Computed values

## CsTiGeI6 (space group C2)
r2SCAN+U+rVV10 results
sizes of spin moments (with spin-orbit coupling, Ti): 0.97 μB
net spin moment (with spin-orbit coupling): 1.00 μB per formula unit

## tetragonal Sc-Sn-Bi compound Sc5Sn2Bi (space group I4/mcm)
r2SCAN results
sizes of spin moments (with spin-orbit coupling, Sc): 0.28 μB
net spin moment (with spin-orbit coupling): 2.29 μB per formula unit

## rhombohedral K3In3OsO8 (potassium indium osmium oxide) (space group R-3m)
r2SCAN results
sizes of spin moments (with spin-orbit coupling, Os): 0.94 μB

## Fr5PuO6 (space group C2/m)
r2SCAN+rVV10 results
sizes of spin moments (with spin-orbit coupling, Pu): 1.10 μB
net spin moment (with spin-orbit coupling): 0.96 μB per formula unit

## trigonal LiPtF6 (lithium platinum fluoride) (space group P-31c)
r2SCAN results
sizes of spin moments (with spin-orbit coupling, Pt): 0.16 μB
net spin moment (with spin-orbit coupling): 0.38 μB per formula unit

## monoclinic RbPuO3Cl (space group P2_1/m)
r2SCAN+U results
sizes of spin moments (with spin-orbit coupling, Pu): 1.53 μB
net spin moment (with spin-orbit coupling): 1.85 μB per formula unit

## NaMgUCl6 (space group P-31c)
r2SCAN+U results
sizes of spin moments (with spin-orbit coupling, U): 2.61 μB
net spin moment (with spin-orbit coupling): 2.90 μB per formula unit

## CsPuTe2 (space group R-3m)
r2SCAN+rVV10 results
sizes of spin moments (with spin-orbit coupling, Pu): 4.79 μB
net spin moment (with spin-orbit coupling): 4.86 μB per formula unit

## tetragonal K2OsCl4F2 (space group I4/mmm)
r2SCAN+rVV10 results
sizes of spin moments (with spin-orbit coupling, Os): 0.91 μB

## monoclinic Ba-Rh-Au-Zn compound Ba8RhAu2Zn (space group P2/m)
r2SCAN results
sizes of spin moments (with spin-orbit coupling, Zn): 0.19 μB

## Ca2MnPt3Ga4 (space group P-4m2)
r2SCAN results
sizes of spin moments (with spin-orbit coupling, Mn): 3.82 μB

## TlBe2MoF8 (space group R-3)
r2SCAN+U results
sizes of spin moments (with spin-orbit coupling, Mo): 1.78 μB
net spin moment (with spin-orbit coupling): 3.00 μB per formula unit

## orthorhombic Zr-Fe-Au compound Zr5FeAu2 (space group Pbam)
r2SCAN results
sizes of spin moments (with spin-orbit coupling, Fe): 0.38 μB

## tetragonal La2FePtN (lanthanum iron platinum nitride) (space group P4/mmm)
r2SCAN results
sizes of spin moments (with spin-orbit coupling, Fe): 2.22 μB

## orthorhombic FrAmNb2O7 (francium americium niobium oxide) (space group Pmc2_1)
r2SCAN results
sizes of spin moments (with spin-orbit coupling, Am): 5.22 μB
net spin moment (with spin-orbit coupling): 5.83 μB per formula unit

## rhombohedral Ni2FePaO6 (nickel iron protactinium oxide) (space group R3)
r2SCAN+U results
sizes of spin moments (with spin-orbit coupling, Ni): 1.65 μB
sizes of spin moments (with spin-orbit coupling, Fe): 3.99 μB
net spin moment (with spin-orbit coupling): 4.99 μB per formula unit

## monoclinic CsTlCuCl6 (cesium thallium copper chloride) (space group C2)
r2SCAN+U+rVV10 results
sizes of spin moments (with spin-orbit coupling, Cu): 0.60 μB
net spin moment (with spin-orbit coupling): 1.00 μB per formula unit

## monoclinic Rb3Ca2PuO6 (rubidium calcium plutonium oxide) (space group C2/m)
r2SCAN results
sizes of spin moments (with spin-orbit coupling, Pu): 2.59 μB

## Hf3VGa2N2 (space group P3m1)
r2SCAN results
sizes of spin moments (with spin-orbit coupling, V): 1.23 μB

## triclinic Li2CaNpCl8 (lithium calcium neptunium chloride) (space group P-1)
r2SCAN+U results
sizes of spin moments (with spin-orbit coupling, Np): 2.72 μB
net spin moment (with spin-orbit coupling): 2.87 μB per formula unit

## KIn2PuCl6 (space group R3)
r2SCAN+rVV10 results
sizes of spin moments (with spin-orbit coupling, Pu): 4.53 μB

## trigonal RbLiOsCl6 (rubidium lithium osmium chloride) (space group P312)
r2SCAN+rVV10 results
sizes of spin moments (with spin-orbit coupling, Os): 1.10 μB
net spin moment (with spin-orbit coupling): 1.86 μB per formula unit

## orthorhombic Rh-Pt-Al compound RhPtAl (space group Pnma)
r2SCAN results
sizes of spin moments (with spin-orbit coupling, Rh): 0.15 μB
net spin moment (with spin-orbit coupling): 0.19 μB per formula unit

## hexagonal Mg-Co-Sn compound Mg2CoSn (space group P6_3/mmc)
r2SCAN results
sizes of spin moments (with spin-orbit coupling, Co): 0.76 μB

## monoclinic Ag2AuF6 (silver gold fluoride) (space group P2_1/c)
r2SCAN results
sizes of spin moments (with spin-orbit coupling, Ag): 0.30 μB
net spin moment (with spin-orbit coupling): 0.97 μB per formula unit

## TlCu2TcCl8 (space group P-1)
r2SCAN+U+rVV10 results
sizes of spin moments (with spin-orbit coupling, Cu): 0.29 μB
sizes of spin moments (with spin-orbit coupling, Tc): 1.96 μB

## trigonal LiPaNpO6 (lithium protactinium neptunium oxide) (space group P-31c)
r2SCAN results
sizes of spin moments (with spin-orbit coupling, Np): 0.95 μB

## monoclinic AlTaW2O8 (aluminum tantalum tungsten oxide) (space group P2/c)
r2SCAN+U results
sizes of spin moments (with spin-orbit coupling, W): 0.87 μB

## monoclinic Cm2AuP2O (space group C2/m)
r2SCAN results
sizes of spin moments (with spin-orbit coupling, Cm): 6.18 μB

## trigonal K6TlBr8 (potassium thallium bromide) (space group P-31m)
r2SCAN+rVV10 results
sizes of spin moments (with spin-orbit coupling, Tl): 0.25 μB

## Cs3WBr8 (space group Cmc21)
r2SCAN+U+rVV10 results
sizes of spin moments (with spin-orbit coupling, W): 1.31 μB
net spin moment (with spin-orbit coupling): 0.97 μB per formula unit

## BaPuO4(OH)·H2O (space group P-1)
r2SCAN results
sizes of spin moments (with spin-orbit coupling, Pu): 0.90 μB